At the PBEsol, quasi-harmonic to first order, at constant pressure level, ZnAl7 (space group Fm-3m) shows a constant-pressure heat capacity at 300 K calculated with PBEsol of 194.4 J/(mol K).

According to PBEsol, quasi-harmonic to first order, at constant pressure, with the electrons' part, if any, Mg2Co5SiB2 (space group P4/mbm) has a constant-pressure heat capacity at 300 K calculated with PBEsol of 209 J/(mol K).

According to PBEsol, quasi-harmonic to first order, at constant pressure, BeSiO3 (space group Aem2) has a constant-pressure heat capacity at 300 K calculated with PBEsol of 73.0 J/(mol K).

At the PBEsol, quasi-harmonic to first order, at constant pressure, with the electrons' part, if any level, ErCuSi (space group P63/mmc) shows a constant-pressure heat capacity at 300 K calculated with PBEsol of 70.8 J/(mol K).

According to PBEsol, quasi-harmonic to first order, at constant pressure, Sm2O2(CN2) (space group P-3m1) has a constant-pressure heat capacity at 300 K calculated with PBEsol of 130.9 J/(mol K).

According to PBEsol, quasi-harmonic to first order, at constant pressure, LaAlSi (space group I41md) has a constant-pressure heat capacity at 300 K calculated with PBEsol of 69.0 J/(mol K).

According to PBEsol, quasi-harmonic to first order, at constant pressure, EuRhH3 (space group Pm-3m) has a constant-pressure heat capacity at 300 K calculated with PBEsol of 73.5 J/(mol K).

According to PBEsol, quasi-harmonic to first order, at constant pressure, NiBe3Al2 (space group Cmcm) has a constant-pressure heat capacity at 300 K calculated with PBEsol of 119.4 J/(mol K).

At the PBEsol, quasi-harmonic to first order, at constant pressure level, Ti2Mo2SnC3 (space group P3m1) shows a constant-pressure heat capacity at 300 K calculated with PBEsol of 156.8 J/(mol K).

According to PBEsol, quasi-harmonic to first order, at constant pressure, with the electrons' part, if any, molybdenum diphosphide (MoP2) (space group P-6m2) has a constant-pressure heat capacity at 300 K calculated with PBEsol of 61.8 J/(mol K).

According to PBEsol, quasi-harmonic to first order, at constant pressure, Ni3Al7 (space group Im-3m) has a constant-pressure heat capacity at 300 K calculated with PBEsol of 227 J/(mol K).

At the PBEsol, quasi-harmonic to first order, at constant pressure level, BaBi3 (space group Pm-3m) shows a constant-pressure heat capacity at 300 K calculated with PBEsol of 109.2 J/(mol K).

At the PBEsol, quasi-harmonic to first order, at constant pressure level, LiLaI2 (space group R-3m) shows a constant-pressure heat capacity at 300 K calculated with PBEsol of 102.4 J/(mol K).

According to PBEsol, quasi-harmonic to first order, at constant pressure, with the electrons' part, if any, GdCo3B2 (space group P6/mmm) has a constant-pressure heat capacity at 300 K calculated with PBEsol of 127.8 J/(mol K).

At the PBEsol, quasi-harmonic to first order, at constant pressure, with the electrons' part, if any level, SrTaN2 (space group R-3m) shows a constant-pressure heat capacity at 300 K calculated with PBEsol of 84.0 J/(mol K).

At the PBEsol, quasi-harmonic to first order, at constant pressure level, NbOsSn (space group F-43m) shows a constant-pressure heat capacity at 300 K calculated with PBEsol of 75.0 J/(mol K).

At the PBEsol, quasi-harmonic to first order, at constant pressure, with the electrons' part, if any level, AcPdSn (space group Pnma) shows a constant-pressure heat capacity at 300 K calculated with PBEsol of 77.1 J/(mol K).

According to PBEsol, quasi-harmonic to first order, at constant pressure, YThSbP (space group R3m) has a constant-pressure heat capacity at 300 K calculated with PBEsol of 96.8 J/(mol K).

According to PBEsol, quasi-harmonic to first order, at constant pressure, with the electrons' part, if any, Sr2La2Sb3 (space group I213) has a constant-pressure heat capacity at 300 K calculated with PBEsol of 178.5 J/(mol K).

At the PBEsol, quasi-harmonic to first order, at constant pressure, with the electrons' part, if any level, SrGd2B2N4 (space group Immm) shows a constant-pressure heat capacity at 300 K calculated with PBEsol of 167.4 J/(mol K).

At the PBEsol, quasi-harmonic to first order, at constant pressure, with the electrons' part, if any level, ordered Sr0.5Ca0.5Tl8 (space group P4/mmm) shows a constant-pressure heat capacity at 300 K calculated with PBEsol of 241.2 J/(mol K).

At the PBEsol, quasi-harmonic to first order, at constant pressure level, Hf3B2N2 (space group R-3m) shows a constant-pressure heat capacity at 300 K calculated with PBEsol of 129.5 J/(mol K).

At the PBEsol, quasi-harmonic to first order, at constant pressure level, PtCu3Zn4 (space group I4/mmm) shows a constant-pressure heat capacity at 300 K calculated with PBEsol of 199.2 J/(mol K).

According to PBEsol, quasi-harmonic to first order, at constant pressure, D022 hafnium trialuminide (HfAl3) has a constant-pressure heat capacity at 300 K calculated with PBEsol of 92.4 J/(mol K).

At the PBEsol, quasi-harmonic to first order, at constant pressure, with the electrons' part, if any level, TaZn2 (space group Fd-3m) shows a constant-pressure heat capacity at 300 K calculated with PBEsol of 72.9 J/(mol K).

According to PBEsol, quasi-harmonic to first order, at constant pressure, with the electrons' part, if any, Ir3Sn7 (space group Im-3m) has a constant-pressure heat capacity at 300 K calculated with PBEsol of 247 J/(mol K).

At the PBEsol, quasi-harmonic to first order, at constant pressure level, LaHoZn2 (space group Fm-3m) shows a constant-pressure heat capacity at 300 K calculated with PBEsol of 102.4 J/(mol K).

At the PBEsol, quasi-harmonic to first order, at constant pressure, with the electrons' part, if any level, Sm2ThAlC (space group P4/mmm) shows a constant-pressure heat capacity at 300 K calculated with PBEsol of 118.5 J/(mol K).

According to PBEsol, quasi-harmonic to first order, at constant pressure, with the electrons' part, if any, Nb3B3C (space group Cmcm) has a constant-pressure heat capacity at 300 K calculated with PBEsol of 122.5 J/(mol K).

According to PBEsol, quasi-harmonic to first order, at constant pressure, Nd3Bi7 (space group Cmmm) has a constant-pressure heat capacity at 300 K calculated with PBEsol of 259 J/(mol K).

At the PBEsol, quasi-harmonic to first order, at constant pressure, with the electrons' part, if any level, Gd3B2N3 (space group Cmmm) shows a constant-pressure heat capacity at 300 K calculated with PBEsol of 155.2 J/(mol K).

According to PBEsol, quasi-harmonic to first order, at constant pressure, with the electrons' part, if any, CsCl-type LuPd (space group Pm-3m) has a constant-pressure heat capacity at 300 K calculated with PBEsol of 51.0 J/(mol K).